Calculated properties

formula; space group; functional; bulk modulus [GPa]
murdochite-type PbCu6O8; -; r²SCAN+U; 140
CoOsP; Pnma; r²SCAN; 271
ordered Hf0.5Zr0.5C; #123; GGA-PBEsol; 246
CoGeNb2O8; #12; r²SCAN+U; 198
Bi2MnPdO6; R3; r²SCAN+U; 110
CaGeIn4O8; #160; SevenNet-0 (machine-learned potential); 92
PdPtAl4; #123; GGA-PBEsol; 130
Ca2Rh; C2/m; r²SCAN; 37